First-principles data

Task: estimate the r2SCAN+U shifted to the HSE06 gap result for Mg3Co2O7 (space group Cmc21).
Answer: refractive index along the a axis at 589 nm 3.37, index of refraction for b-polarized light (589 nm) 3.71 and real part of the refractive index for E ∥ c at 589 nm 3.74